crystal; theory; remark; static k value
amorphous Hf55Si37Zr8 oxide; r2SCAN meta-GGA; a learned potential made the glass; 10.668